r²SCAN+rVV10 predicts that BiSb (space group Imm2) has a formation energy per atom of -0.01 eV per atom. DFT-r2SCAN predicts that Hf$_3$VZn$_8$ (space group R3m) has a bulk modulus B$_0$ of 123 GPa. DFT-r2SCAN gives Ni2IrCu2Zn2 (space group C2/m) a calculated fundamental gap including spin–orbit effects of 0.00 eV. PBEsol+DMFT predicts that Tl$_2$LiMnH$_6$ (space group P$\bar{3}$m1) has a largest local d moment surviving at long times in the paramagnet of 2.228 μ_B and a largest equal-time local magnetic moment of any d shell of 2.601 μ_B. r²SCAN+rVV10 gives KLuBeTe$_3$ (space group Cmcm) a nearest-neighbour bond length d(Be–Te) of 2.46 angstrom, a nearest-neighbour bond length d(Lu–Te) of 2.99 angstrom and a nearest-neighbour bond length d(K–Te) of 3.51 angstrom. r²SCAN shifted to the HSE06 gap predicts that CdSiN$_2$ (space group I$\bar{4}$2d) has a RI (long-wavelength limit) of 2.22, a high-frequency dielectric constant of 4.95, a real refractive index (589 nm) of 2.29, a long-wavelength Δn of 0.051, a birefringence at 589 nm of 0.055 and a constringence of 26. PET-OMAD-S (machine-learned potential) gives SnGe6Si (space group R3m) a lowest optical-branch frequency at the BZ center (negative for an imaginary mode) of 42.96 cm⁻¹. G0W0 from r²SCAN predicts that BeInAl$_2$SiN$_5$ (space group P2$_1$) has a calculated direct–fundamental quasiparticle gap difference (G₀W₀, electron–hole interaction neglected) of 0.06 eV. r²SCAN+rVV10 predicts that the trigonal SrMg$_2$Sb$_2$(0001)/tetragonal bismuth oxyselenide (103) interface has a work of interfacial separation of 0.892 J/m^2 and a shortest film–substrate distance of 1.97 angstrom. DFT-r2SCAN gives Mg4N2S (space group Cmcm) an E$_{hull}$ of 103 meV atom⁻¹, a cohesive energy of the solid of 3.80 eV per atom and a theoretical density of 2.82 g/cm3. DFT-r2SCAN gives the (101) surface plane of NaReO$_4$ (space group I4$_1$/a) (terminated by O over O, Re and O) a displacement of surface oxygen atoms away from the middle of the slab of -0.04 angstrom. r²SCAN with HSE06 band edges predicts that the point defect Al$_\text{i}$ in alpha-AgAlO$_2$ (remark: further charges may be stable) has a transition level ε(2+/3+) measured from the VBM of 0.65 eV, a transition level ε(2+/3+) measured down from the CBM of 2.16 eV, a transition level ε(+/2+) measured from the VBM of 1.15 eV and a transition level ε(+/2+) measured down from the CBM of 1.65 eV. r²SCAN+U shifted to the HSE06 gap gives CaCrO(AsO$_4$) (space group C2/c) a photon energy hν at the 1 per micron onset of direct absorption of 3.69 eV, a calculated blueshift of the absorption onset from the bandgap of 0.26 eV, a photon energy hν at the 10 per micron onset of direct absorption of 5.21 eV, a direct absorption coefficient at 589 nm of 0.00 per μm and an ideal solar cell efficiency for a 0.5 μm thick absorber with direct absorption only of 0.5 %. DFT-HSE06 predicts that Te on Al's site in LiAlTe2 (space group I-42d) has a transition level ε(+/3+) measured from the VBM of 0.10 eV, a transition level ε(+/3+) measured down from the CBM of 2.98 eV, a transition level ε(0/+) measured from the VBM of 1.05 eV, a donor ionization energy (0/+) of 2.03 eV, an acceptor ionization energy (-/0) of 1.44 eV and a transition level ε(-/0) measured down from the CBM of 1.64 eV. r²SCAN+rVV10 predicts that AgPdSbTe$_3$ (space group Pnma) has a partial DOS of Ag 4d states at E$_F$ per eV and Ag atom of 0.046, a partial DOS of Pd 4d states at E$_F$ per eV and Pd atom of 0.071, a partial DOS of Sb 5s states at E$_F$ per eV and Sb atom of 0.008, a partial DOS of Sb 5p states at E$_F$ per eV and Sb atom of 0.21, a partial DOS of Te 5s states at E$_F$ per eV and Te atom of 0.013 and a partial DOS of Te 5p states at E$_F$ per eV and Te atom of 0.16. r²SCAN+rVV10 with HSE06 band edges gives rhombohedral rubidium iodate (11$\bar{2}$0) on tetragonal InGaSb$_2$(100) [zincblende (110)] a valence-band edge of the film above that of the substrate of -3.55 eV and a conduction-band edge of the film above that of the substrate of -0.07 eV. DFT-r2SCAN predicts that Li$_2$MgI$_4$ (space group Cmmm) (on the lattice of Li2CdI4) has a lowest optical-branch frequency at the BZ center (negative for an imaginary mode) of 45.33 cm⁻¹, an average electronic part of the relative permittivity of 3.711 and a n$_{avg}$ (long-wavelength limit, mean over directions) of 1.927. DFT-r2SCAN gives TaNiIr$_2$ (space group P4/mmm) a formation energy per atom of -0.59 eV per atom. DFT-r2SCAN predicts that Ag(BF$_4$)$_3$ (space group R3c) has a theoretical density of 2.88 g/cm3. DFT-r2SCAN gives ZnAm6Si2S14 (space group P3) a D(E$_F$) with spin-orbit interaction of 0.69 per eV per atom. DFT-r2SCAN gives SrMgP3O2N5 (space group P21/c) a mean Bader basin volume V$_{Bader}$ of Sr of 17.7 Å^3, a mean Bader basin volume V$_{Bader}$ of Mg of 4.9 Å^3, a mean Bader basin volume V$_{Bader}$ of P of 3.2 Å^3, a mean Bader basin volume V$_{Bader}$ of O of 15.1 Å^3 and a mean Bader basin volume V$_{Bader}$ of N of 15.7 Å^3. r²SCAN+rVV10 gives Mn$_4$SnTe$_8$ (space group R$\bar{3}$m) a nearest-neighbour bond length d(Mn–Te) of 2.75 angstrom and a nearest-neighbour bond length d(Sn–Te) of 3.01 angstrom. r²SCAN+rVV10 gives Cs$_2$ZnGeTe$_4$ (space group C2/c) (temperature: 300) a lattice contribution to the c-axis thermal conductivity at 300 K from Boltzmann transport theory at the r2SCAN level of 0.23 W/m-K. r²SCAN+U predicts that Li$_2$FeW$_2$O$_8$ (space group P$\bar{1}$) has an electron density-of-states effective mass of 6.8 m_e, a conduction band effective density of states N$_c$ at 300 K of 4.5e+20 cm⁻³, a splitting between the lowest CB and the next like-spin CB of 0.06 eV, a valence-band density-of-states effective mass of 24 m_e, a valence band effective density of states N$_v$ at 300 K of 2.9e+21 cm⁻³ and an energy offset ΔE to the next same-spin valence band of 1.10 eV.